DFT results

Compound & Space group & Method & Remark & Electron band mass [m_0] \\
\hline
LiAl3As2Se2 & P-4m2 & mBJ & - & 0.41 \\
Y$_{2}$Bi$_{2}$O$_{7}$ & Cm & r²SCAN & - & 2.50 \\
FrNbF$_{6}$ & R-3 & r²SCAN & doubtful & 7.16 \\
CaTi$_{2}$WO$_{8}$ & C2/m & r²SCAN & - & 1.60 \\
KCuInCl$_{6}$ & C2 & r2SCAN+rVV10 & - & 9.50 \\
Rb$_{2}$CdBr$_{4}$ & I4/mmm & r²SCAN & - & 0.44 \\
BaZr(AsO$_{4}$)$_{2}$ & P-3 & r²SCAN & - & 1.80 \\
Ni$_{4}$SnSiO$_{8}$ & F-43m & r²SCAN & - & 0.35 \\
CoC$_{6}$N$_{6}$H$_{3}$ & P-31m & r²SCAN & - & 3.90 \\
LaHICl & P6$_{3}$mc & r2SCAN+rVV10 & - & 4.30 \\
C$_{13}$H$_{22}$O$_{5}$ & P-1 & r2SCAN+rVV10 & - & 28.00 \\
LaPuH$_{5}$ & Cc & r²SCAN & - & 3.20 \\
tetragonal CaTiO$_{3}$ perovskite & - & DFT-LDA & doubtful & 0.75 \\
KDySiS4 & P21 & r²SCAN & - & 1.40 \\
Na$_{3}$AgAu$_{2}$F$_{6}$ & C2/m & GGA-PBEsol & - & 0.98 \\
RbPuO(PO$_{4}$) & C2/c & r²SCAN & - & 4.10 \\
MnP$_{4}$O$_{11}$ & P2$_{1}$/c & r2SCAN+U & - & 0.56 \\
Cu$_{2}$CdSiO$_{4}$ & C2/m & DFT-LDA & - & 0.50 \\
CH$_{8}$BN & Pnma & r2SCAN+rVV10 & - & 0.81 \\
Cs$_{4}$Au$_{2}$BiSb & Amm2 & r2SCAN+rVV10 & - & 0.72 \\
La$_{2}$GeNbN$_{5}$ & Cmc2$_{1}$ & r²SCAN & - & 0.54 \\
AcAu$_{3}$Sc$_{4}$O$_{12}$ & Im-3 & r²SCAN & - & 1.40 \\
Ba2ScNpO6 & Fm-3m & r²SCAN & - & 19.00 \\
Mn$_{2}$HfGe$_{4}$O$_{12}$ & P4/nbm & r2SCAN+U & - & 0.39 \\